Simulation summary

InGa4Sb5 (R3m)
functional: r2SCAN+rVV10
CV,m at 50 K: 96 J/(mol K)
CV,m at 100 K: 175 J/(mol K)
CV,m at 200 K: 225 J/(mol K)
CV,m at 298 K: 238 J/(mol K)
CV,m at 600 K: 247 J/(mol K)
CV,m at 1000 K: 248 J/(mol K)

Ba2RhIrIn4 (Amm2)
functional: DFT-r2SCAN
energy above hull (E_hull): 19 meV/atom
cohesive energy: 3.83 eV/atom
total DOS at the Fermi energy: 0.45 per eV per atom
unenhanced Sommerfeld coefficient γ: 8.48 mJ/(mol K²)
crystal density: 8.13 g/cm^3
formation energy with SOC: -0.543 eV/atom

CaMoNiP2 (I-4m2)
functional: DFT-r2SCAN
energy above hull (E_hull): 88 meV/atom
cohesive energy: 4.64 eV/atom
total DOS at the Fermi energy: 0.42 per eV per atom
unenhanced Sommerfeld coefficient γ: 4.95 mJ/(mol K²)
crystal density: 4.96 g/cm^3

ZrMn10Si2 (P2_1)
functional: DFT-r2SCAN
energy above hull (E_hull): 78 meV/atom
cohesive energy: 3.83 eV/atom
total DOS at the Fermi energy: 0.62 per eV per atom
unenhanced Sommerfeld coefficient γ: 19.1 mJ/(mol K²)
crystal density: 6.40 g/cm^3

CaPdZn2 (Pnma)
functional: DFT-r2SCAN
energy above hull (E_hull): 10 meV/atom
cohesive energy: 2.81 eV/atom
total DOS at the Fermi energy: 0.46 per eV per atom
unenhanced Sommerfeld coefficient γ: 4.28 mJ/(mol K²)
crystal density: 6.05 g/cm^3

Ca3Cu9Al2 (Immm)
functional: DFT-r2SCAN
energy above hull (E_hull): 62 meV/atom
cohesive energy: 3.61 eV/atom
total DOS at the Fermi energy: 0.42 per eV per atom
unenhanced Sommerfeld coefficient γ: 14.0 mJ/(mol K²)
crystal density: 5.16 g/cm^3

AgZn2GaSe4 (Pm)
functional: DFT-r2SCAN
CV,m at 50 K: 76.0 J/(mol K)
CV,m at 100 K: 139.2 J/(mol K)
CV,m at 200 K: 180.0 J/(mol K)
CV,m at 298 K: 190.4 J/(mol K)
CV,m at 600 K: 196.8 J/(mol K)
CV,m at 1000 K: 198.4 J/(mol K)

Y3TaO7 (P-1)
functional: DFT-r2SCAN
phonon contribution to the entropy (T = 50 K): 14 J/(mol K)
phonon contribution to the entropy (T = 100 K): 55 J/(mol K)
phonon contribution to the entropy (T = 200 K): 147 J/(mol K)
phonon contribution to the entropy (T = 298 K): 226 J/(mol K)
phonon contribution to the entropy (T = 600 K): 393 J/(mol K)
phonon contribution to the entropy (T = 1000 K): 527 J/(mol K)

YZn3Mn4O12 (Im-3)
functional: r2SCAN+U
energy above hull (E_hull): 89 meV/atom
total DOS at the Fermi energy: 0.10 per eV per atom
unenhanced Sommerfeld coefficient γ: 4.8 mJ/(mol K²)
crystal density: 5.92 g/cm^3

Ba2Ag4AuZn3 (P-4m2)
functional: DFT-r2SCAN
energy above hull (E_hull): 75 meV/atom
cohesive energy: 2.59 eV/atom
total DOS at the Fermi energy: 0.45 per eV per atom
unenhanced Sommerfeld coefficient γ: 10.6 mJ/(mol K²)
crystal density: 7.73 g/cm^3
formation energy with SOC: -0.248 eV/atom

glassy Hf0.6Al0.4O0.881N0.612
functional: r2SCAN+rVV10
remark: a learned potential made the glass
vibrational contribution to the entropy at 300 K: 2.15 k_B per atom
E_ZPE: 76.6 meV/atom

FeSc3N (Pm-3m)
functional: PBEsol+DMFT
γel: 42.505 mJ/(mol K²)

Y3Co4As4 (Immm)
functional: PBEsol+DMFT
γel: 19.04 mJ/(mol K²)

Sc5GeS4 (I4/m)
functional: DFT-r2SCAN
energy above hull (E_hull): 5 meV/atom
cohesive energy: 5.49 eV/atom
total DOS at the Fermi energy: 0.41 per eV per atom
unenhanced Sommerfeld coefficient γ: 9.6 mJ/(mol K²)
crystal density: 3.85 g/cm^3

PrAs (Fm-3m)
functional: r2SCAN+rVV10
energy above hull (E_hull): 0.0 meV/atom
total DOS at the Fermi energy: 0.09 per eV per atom
unenhanced Sommerfeld coefficient γ: 0.42 mJ/(mol K²)
crystal density: 6.42 g/cm^3
measured: density = 6.606 g/cm³ (NaCl type)

LaY6Se8 (Fm-3m)
functional: r2SCAN+rVV10
energy above hull (E_hull): 38 meV/atom
cohesive energy: 5.59 eV/atom
total DOS at the Fermi energy: 0.34 per eV per atom
unenhanced Sommerfeld coefficient γ: 11.9 mJ/(mol K²)
crystal density: 5.71 g/cm^3